Simulation summary

In3PAs2 [No. 156] by DFT-r2SCAN => cell volume 165.2 Å³, number of formula units Z 1
Ge3S5Se [No. 146] by DFT (LDA) => unit-cell volume (hexagonal axes) 520.9 Å³, number of atoms in the cell 27, volume per atom 19.29 Å³